DFT results

According to a learned potential, harmonic, at constant volume, on a structure that the potential relaxed and DFT didn't, rubidium tetrafluoroaurate (RbAuF4) [C2/m] has a harmonic heat capacity at 298 K by a learned potential of 127.8 J/(mol K). At the a learned potential, harmonic, at constant volume, on a structure that the potential relaxed and DFT didn't level, H1 Li1 O4 W1 [P21/c] shows a harmonic heat capacity at 298 K by a learned potential of 116.2 J/(mol K). According to PET-MAD, harmonic, at constant volume, on a structure that the potential relaxed and DFT didn't, F1 Ge2 Sr2 [C2/m] has a harmonic heat capacity at 298 K by a learned potential of 119.0 J/(mol K).